Mn2RuC6As6 [P-31m, No. 162] | r2SCAN (remark: not the ground state) | unit cell volume (Z = 1): 329.8 Å³
Sr2AuAg [P4/mmm, No. 123] | TM | unit cell volume (Z = 1): 111.5 Å³ | volume per atom: 27.86 Å³
RuNbO4 [Cmmm] | MACE-MPA-0 (machine-learned potential) | unit cell volume: 140.0 Å³ | number of atoms in the cell: 12
SrCaAuGa [R3m, No. 160] | r²SCAN+rVV10 | unit cell volume (hexagonal axes): 384.1 Å³ | number of atoms in the cell: 12 | volume per atom: 32.01 Å³
ErNi2Ge2 [I4/mmm, No. 139] | r2SCAN | unit cell volume: 156.1 Å³ | number of formula units Z: 2
SnGeO4 [Pmmm, No. 47] | HSE06 | unit cell volume: 128.5 Å³ | number of atoms in the cell: 12
YNi3Tl2 [Cmmm, No. 65] | PBEsol | unit cell volume (Z = 2): 209.8 Å³ | volume per atom: 17.48 Å³
Tm4Ir3Pt9 [Pm-3m, No. 221] | BEEF-vdW | unit cell volume (Z = 2): 550.1 Å³
Li2Mn3B2O7 [Cc] | r2SCAN | unit cell volume: 529.8 Å³ | number of formula units Z: 4
AgCu5Zn4 [P4/mmm, No. 123] | PET-OMAD-S (machine-learned potential) | unit cell volume: 126.5 Å³ | number of formula units Z: 1
Ca2AgSn [Fm-3m, No. 225] | r²SCAN-L | unit cell volume: 424.0 Å³ | number of atoms in the cell: 16
Ba6IrAg [P-31c, No. 163] | r2SCAN | unit cell volume: 829.4 Å³ | number of formula units Z: 2
Rb4Pm3HoS8 [R-3m, No. 166] | r²SCAN+rVV10 | unit cell volume (hexagonal axes): 1348 Å³ | number of atoms in the cell: 48 | volume per atom: 28.09 Å³
Zn2SnSiP4 [I-4, No. 82] | r²SCAN+D3(BJ) | unit cell volume (16 atoms): 326.2 Å³
K2NaAgAl4S8 [P2_12_12_1, No. 19] | r²SCAN+rVV10 | unit cell volume: 1440 Å³ | number of atoms in the cell: 64 | volume per atom: 22.50 Å³
Fe2Co [C2/m] | r2SCAN | unit cell volume (12 atoms): 137.6 Å³
CsO2 [C2/m, No. 12] | r2SCAN | unit cell volume: 141.1 Å³ | number of formula units Z: 2
CaNiN [P4/mmm, No. 123] | MACE-MPA-0 (machine-learned potential) | unit cell volume: 44.71 Å³ | number of formula units Z: 1
ScInAlN3 [Imm2, No. 44] | MACE-MPA-0 (machine-learned potential) | unit cell volume (12 atoms): 132.4 Å³
GaBr3 [R-3c, No. 167] | LDA | unit cell volume (hexagonal axes, 24 atoms): 585.0 Å³ | volume per atom: 24.37 Å³
WMoGeSi3 [P4/mmm, No. 123] | r2SCAN | unit cell volume: 165.6 Å³ | number of formula units Z: 2 | volume per atom: 13.80 Å³
Ga2AsBi [R3m, No. 160] | MACE-MPA-0 (machine-learned potential) | unit cell volume (hexagonal axes, Z = 3): 342.1 Å³
rock-salt BaS [Fm-3m] | PBE | unit cell volume (Z = 4): 266.9 Å³ | volume per atom: 33.36 Å³
MoCo2 [Fd-3m, No. 227] | r²SCAN+rVV10 (remark: doubtful) | unit cell volume: 293.3 Å³ | number of atoms in the cell: 24